Calculated properties

| Formula | Symmetry | System | Theory | Remark | Surface energy [J m⁻²] |
|---|---|---|---|---|---|
| zirconium(III) nitride | P6_3/mmc | (10-10) face | r2SCAN meta-GGA | - | 2.09 |
| AuPt3Zn4 | P4/mmm | (110) face, 4.0 Å film | SevenNet-l3i5 (machine-learned potential) | - | 1.35 |
| Nb3Si | I-4 | (110) surface | r2SCAN meta-GGA | - | 2.29 |
| Cs2MgSnCl6 | Fm-3m | (311) surface | r2SCAN meta-GGA | perhaps lowered by a distortion | 0.21 |
| PbVO3Cl | Pnma | (001) surface, 10.7 Å film | DFT-LDA | doubtful: it includes the strain energy of another functional's geometry | 0.33 |
| GaNdTe2 | Cmcm | (010) face | r2SCAN+rVV10 | - | 0.50 |
| La3LuO13Si3Sr | P2_1 | (010) face | r2SCAN meta-GGA | - | 0.91 |
| nickel monosilicide | Pmmn | (110) face, 8.8 Å film | PET-OMat-S (machine-learned potential) | - | 0.97 |
| C2N2TaTi3 | R-3m | (11-20) face, 7.6 Å film | r2SCAN meta-GGA | - | 3.30 |
| Al4CeIrSi2 | P4/mmm | (101) face | r2SCAN meta-GGA | - | 1.31 |
| GaLa2Pt | P2_1/m | (010) face, 6.5 Å film | SG4 | doubtful: it includes the strain energy of another functional's geometry | 1.07 |
| Sb2SnTi6 | P-62m | (10-10) face, 12.4 Å film | PET-OMAD-S (machine-learned potential) | - | 1.59 |
| NaCuF3 | Pnma | (100) surface, 5.6 Å film | HSE06 hybrid DFT | - | 0.27 |
| Lu3Zr2Bi3 | P63/mcm | (11-20) surface | r2SCAN+rVV10 | - | 1.31 |
| BaNiS2 | P4/nmm | (110) face, terminated by half a layer of S, with BaNiS beneath | r2SCAN meta-GGA | - | 0.49 |
| BaO3Sr2 | P-3m1 | (10-12) face | r2SCAN meta-GGA | - | 0.52 |
| AlRh2Sn | P4/mmm | (001) face | r2SCAN meta-GGA | - | 0.70 |
| AsMoP | Cmc2_1 | (010) face, 22.9 Å film | MACE-MPA-0 (machine-learned potential) | - | 0.79 |
| B6O18SnSr7 | R-3 | (01-12) face | r2SCAN meta-GGA | - | 0.96 |
| ordered Sn0.8Ge0.2Te | I4 | (110) face, 13.9 Å film | DFT (PBEsol) | - | 0.31 |
| Sc2GeTe4 | C2/m | (100) surface | r2SCAN meta-GGA | - | 0.11 |
| HfLa2O5 | Pnma | (001) face | r2SCAN meta-GGA | - | 1.00 |
| AlBa3O | Pm-3m | (110) face, terminated by half a layer of Ba, with BaAlO beneath | r2SCAN+rVV10 | - | 0.56 |
| Ir2Os | Cmcm | (100) face | r2SCAN+rVV10 | - | 3.74 |
| ScTbTe | P4/nmm | (111) face | r2SCAN+rVV10 | - | 1.11 |
| Ge2IrLaMg | I-4m2 | (100) face, 6.2 Å film | optB86b-vdW | doubtful: it includes the strain energy of another functional's geometry | 1.49 |
| CoHfNiZr | Amm2 | (110) face, 5.0 Å film | PET-OMat-S (machine-learned potential) | - | 1.57 |
| YIr3Ga2 | P6/mmm | (10-11) surface | r2SCAN meta-GGA | - | 1.84 |
| Ca3N8NaZr4 | R-3m | (01-12) face | r2SCAN meta-GGA | - | 1.02 |
| Mg2Pd | P6_222 | (22-43) face | r2SCAN meta-GGA | - | 0.99 |
| BaGa | P6_3/mmc | (11-20) face, 11.2 Å film | r2SCAN meta-GGA | - | 0.56 |
| Li6Mn2ON2S | Pc | (30-2) surface | r2SCAN meta-GGA | perhaps lowered by a distortion | 0.91 |